Crystal	Symmetry	Method	Average LO phonon energy [meV]
TlSmSe2	R-3m	r²SCAN+rVV10 and r²SCAN	20
half-Heusler VRuSb	-	r2SCAN	37
BiHfTaO6	No. 163	r2SCAN	63
Li3SbS3	Pna21	r2SCAN	39
BaTm2ZnO5	No. 62	r2SCAN	61
ScInS3	No. 11	r²SCAN+rVV10 and r²SCAN	33
Sm4N2S3	No. 12	r2SCAN	47
In3AlSb4	No. 215	r²SCAN+rVV10 and r²SCAN	23
ilmenite-type ZnTiO3	R-3	r2SCAN	78
HfZr3Se8	No. 166	r²SCAN+rVV10 and r²SCAN	26
MnAlSi	No. 62	r2SCAN	56